First-principles data

crystal, space group, case, functional, remark, result, experiment
C11H12Cl2, P-1, -, r2SCAN+rVV10, -, slope of E_g versus pressure -116 meV/GPa; calculated V(dE_g/dV) 1.24 eV; calculated V(∂E_g^dir/∂V) 1.18 eV; bulk modulus of elasticity 10.7 GPa, -
nickel indium tin oxide NiIn₂SnO₆, R3, -, r2SCAN+U shifted to the HSE06 gap, -, refractive index in the long-wavelength limit 2.02; electronic contribution to the dielectric constant 4.06; optical constant n at 589 nm 2.07; static electronic birefringence 0.039; birefringence at a wavelength of 589 nm 0.040; ν_d 25, -
ordered BiSb₀.₅As₁.₅, Pmmn, -, r2SCAN+rVV10, -, "optical dielectric constant (real part, 633 nm) -46; imaginary part of the dielectric constant at a wavelength of 633 nm 22", -
magnesium zirconium nitride Mg₄ZrN₄, P1̄, p-type transport, HSE06 + spin-orbit coupling, -, "S (600 K, doping 1e+18 cm⁻³) 747 uV/K; S (600 K, doping 1e+19 cm⁻³) 549 uV/K; S (600 K, doping 1e+20 cm⁻³) 352 uV/K; S (600 K, doping 1e+21 cm⁻³) 163 uV/K", -
CTe₂, Pnma, -, r2SCAN+D3(BJ), without LO-TO splitting, highest phonon wavenumber at q = 0 (without LO–TO splitting) 1125 cm⁻¹, -
SrSeO₃, Pnma, p-type transport, HSE06 + spin-orbit coupling, -, maximum power factor per unit relaxation time (PF/τ) at 300 K 21 ×10¹⁰ W/(m K² s); maximum power factor per unit relaxation time (PF/τ) at 600 K 36 ×10¹⁰ W/(m K² s); maximum power factor per unit relaxation time (PF/τ) at 900 K 43 ×10¹⁰ W/(m K² s), -
ordered Ba₀.₅Sr₀.₅ZrAs₂O₈, C2/m, +2.4% [010]/[001] shear strain, HSE06 hybrid DFT, -, calculated direct band gap 5.514 eV, -
Dy₂OS₂, Pnma, for T = 300 K, r2SCAN meta-GGA, -, phonon frequency below which 50% of the heat is carried for a grain size of 100 nm 62 cm⁻¹; phonon frequency below which 90% of the heat is carried for a grain size of 100 nm 196 cm⁻¹, -
ferroelectric Ta₂Bi₂SrO₉, -, -, G0W0@r2SCAN, -, calculated G0W0 band gap 4.16 eV, band gap 3.94 eV (photoconductivity)
copper magnesium oxide Cu₂Mg₃O₅, C2/m, -, PBEsol+DMFT at 600 K, -, relative DMFT spectral weight of the magnetic ions at the poorer gap edge (taken as 0 for no gap or a gap set by a wide band) 43 %, -
InBa₄SbO₈, Cmmm, p-type transport, r2SCAN + spin-orbit coupling, -, "S (900 K, doping 1e+18 cm⁻³) 855 uV/K; S (900 K, doping 1e+19 cm⁻³) 657 uV/K; S (900 K, doping 1e+20 cm⁻³) 458 uV/K; S (900 K, doping 1e+21 cm⁻³) 263 uV/K", -
(N₂H₆)Br₂·2H₂O, P2₁/c, -, HSE06 hybrid DFT, -, calculated band-gap energy 5.85 eV, -
copper vanadium oxide CuV₃O₉, C2/c, -, r2SCAN meta-GGA, -, formation enthalpy -2.07 eV per atom, -
cesium silver cobalt bromide CsAgCo₂Br₆, C2/c, -, r2SCAN+U+rVV10, -, energy above hull (E_hull) 55 meV per atom; density 4.44 g/cm3, -
lanthanum molybdenum nitride LaMoN₃, Pm, -, r2SCAN shifted to the HSE06 gap, -, calculated absorption onset relative to the band gap 0.96 eV; 589 nm absorption coefficient due to k-conserving transitions 10 per μm; ideal PCE at 0.5 μm absorber thickness (direct transitions only) 10.0 %, -
Zn₃Se₂S, Cc, substitutional N on the S site (NS), r2SCAN with HSE06 band edges, -, (0/−1) thermodynamic transition level above the valence band edge 0.09 eV; (0/−1) thermodynamic transition level below the conduction band edge 2.59 eV, -